Calculated properties

Within isotropic Eliashberg theory in r2SCAN, orthorhombic Ti₃ON (#44) (spin-orbit: if heavy) is found to have a superconducting temperature by isotropic Eliashberg theory of 6.1 K.
Within Eliashberg theory (on r2SCAN's linear response, with PBEsol's spin-orbit correction), tetragonal HfTi₄N₅ (#87) (spin-orbit: if heavy) is found to have a superconducting temperature by isotropic Eliashberg theory of 13.5 K, a superconducting temperature by anisotropic Eliashberg theory in r2SCAN, with any correction for spin-orbit coupling of 14.0 K, an electron-phonon coupling λ of 0.83, a logarithmic mean energy of the phonons that couple in r2SCAN, with any correction for spin-orbit coupling of 29.8 meV, a Sommerfeld coefficient γ in r2SCAN, with any correction for spin-orbit coupling of 18.49 mJ/(mol K²) and a London penetration depth without defects in r2SCAN, with any correction for spin-orbit coupling of 38 nm.
cubic V₂W (#227) (spin-orbit: if heavy) was studied in Eliashberg theory (on r2SCAN's linear response, with PBEsol's spin-orbit correction), where its superconducting temperature by isotropic Eliashberg theory equals 0.0 K, its superconducting temperature by anisotropic Eliashberg theory in r2SCAN, with any correction for spin-orbit coupling equals 0.0 K, its electron-phonon coupling λ equals 0.34, its logarithmic mean energy of the phonons that couple in r2SCAN, with any correction for spin-orbit coupling equals 24.0 meV, its Sommerfeld coefficient γ in r2SCAN, with any correction for spin-orbit coupling equals 4.74 mJ/(mol K²) and its product of λ and the phonons' mean square energy in r2SCAN, with any correction for spin-orbit coupling equals 268 meV².
Within Eliashberg theory (on r2SCAN's linear response, with PBEsol's spin-orbit correction), cubic Nb₆IrSi (#200) (spin-orbit: if heavy) is found to have a superconducting temperature by isotropic Eliashberg theory of 18.6 K, a superconducting temperature by anisotropic Eliashberg theory in r2SCAN, with any correction for spin-orbit coupling of 18.6 K, an electron-phonon coupling λ of 1.31, a logarithmic mean energy of the phonons that couple in r2SCAN, with any correction for spin-orbit coupling of 17.4 meV, a Sommerfeld coefficient γ in r2SCAN, with any correction for spin-orbit coupling of 47.48 mJ/(mol K²) and a London penetration depth without defects in r2SCAN, with any correction for spin-orbit coupling of 91 nm.
rhombohedral Sn₇As₆Te (#148) (spin-orbit: if heavy) was studied in Eliashberg theory (on r2SCAN's linear response, with PBEsol's spin-orbit correction), where its superconducting temperature by isotropic Eliashberg theory equals 4.3 K, its superconducting temperature by anisotropic Eliashberg theory in r2SCAN, with any correction for spin-orbit coupling equals 4.3 K, its electron-phonon coupling λ equals 0.77, its logarithmic mean energy of the phonons that couple in r2SCAN, with any correction for spin-orbit coupling equals 11.4 meV, its Sommerfeld coefficient γ in r2SCAN, with any correction for spin-orbit coupling equals 21.54 mJ/(mol K²) and its London penetration depth without defects in r2SCAN, with any correction for spin-orbit coupling equals 34 nm.